DFT results

- V$_2$TiSi$_6$ (C222, no. 21): BEEF-vdW unit cell volume 235.9 Å³, number of atoms in the cell 18
- RhCuZrMg (P-42m, no. 111): HSE06 conventional cell volume 263.0 Å³, number of atoms in the cell 16
- Cs$_2$AsOF$_5$ (I4mm, no. 107): GGA-PBEsol cell volume V 364.2 Å³, number of formula units Z 2
- Bi$_2$Mg$_2$Ba (Pnma, no. 62): r²SCAN unit cell volume 673.6 Å³, number of atoms in the cell 20, volume per atom 33.68 Å³
- cubic perovskite MgRbF$_3$ (Pm-3m, no. 221): LDA+U unit cell volume (5 atoms) 63.02 Å³
- Cs3Hg2Cl7 (I4/mmm): r²SCAN+rVV10 unit cell volume (Z = 2) 765.1 Å³, volume per atom 31.88 Å³
- BaAl2ZrO6 (R32): SevenNet-0+D3(BJ) (machine-learned potential) unit cell volume (hexagonal axes) 326.9 Å³, number of formula units Z 3
- Ni$_2$Pt$_3$Co (P4/mmm, no. 123): MACE-MPA-0 (machine-learned potential) unit cell volume 80.71 Å³, number of atoms in the cell 6
- Zn4S2SeTe (P4mm): GGA-PBEsol conventional cell volume 155.4 Å³, number of atoms in the cell 8
- CdPdSb$_3$ (I4mm, no. 107): rVV10 conventional cell volume (10 atoms) 256.2 Å³, volume per atom 25.62 Å³
- Chevrel-phase Mo$_3$S$_4$: MACE-MPA-0 (machine-learned potential) unit-cell volume (hexagonal axes, 42 atoms) 818.3 Å³
- CuGe$_2$As$_3$ (Cc, no. 9): HSE06 volume of the unit cell (24 atoms) 529.7 Å³
- WNb$_3$O$_8$ (Cmmm, no. 65): GGA-PBEsol cell volume 275.7 Å³, number of atoms in the cell 24
- Au$_5$Co (C2/m, no. 12): PET-OMat-S (machine-learned potential) unit cell volume 203.4 Å³, number of atoms in the cell 12, volume per atom 16.95 Å³
- AgPd$_2$Y$_3$ (Cmmm, no. 65): r²SCAN cell volume V (Z = 2) 266.2 Å³
- SnSi$_5$C$_2$Ge$_4$ (Pm, no. 6): GGA-PBEsol volume of the conventional unit cell 211.2 Å³, number of formula units Z 1, volume per atom 17.60 Å³
- Pt$_4$GeSi$_3$ (Pm, no. 6): GGA-PBE unit cell volume 126.5 Å³, number of formula units Z 1
- Sn$_2$Ge$_2$S$_3$Se$_5$ (Pm, no. 6): HSE06+D3 unit cell volume (12 atoms) 286.5 Å³
- Zn$_2$K$_2$Rb$_2$SiGe (Amm2, no. 38): r²SCAN unit cell volume (16 atoms) 518.9 Å³
- B$_3$NPAs (Cm, no. 8): r²SCAN unit cell volume (Z = 4) 250.0 Å³
- C$_6$H$_5$O$_2$N (P-1, no. 2): r²SCAN+rVV10 unit cell volume (28 atoms) 254.5 Å³, volume per atom 9.090 Å³
- ordered MgS$_{0.8}$Te$_{0.2}$ (I-4m2, no. 119): PET-MAD-S 1.6 (machine-learned potential) cell volume V 492.0 Å³, number of atoms in the cell 20
- Ti6Ni16Si7 (Fm-3m): r²SCAN volume of the conventional unit cell 1363 Å³, number of atoms in the cell 116, volume per atom 11.75 Å³
- Bi2Ge3Te6 (Cm): r²SCAN+rVV10 volume of the unit cell 671.9 Å³, number of formula units Z 2, volume per atom 30.54 Å³